First-principles data

| crystal | space group | functional | undoped Seebeck coefficient (600 K) [μV/K] | undoped Seebeck coefficient (900 K) [μV/K] |
|---|---|---|---|---|
| AgInTeSe | I212121 | HSE06 + SOC | -497 | -330 |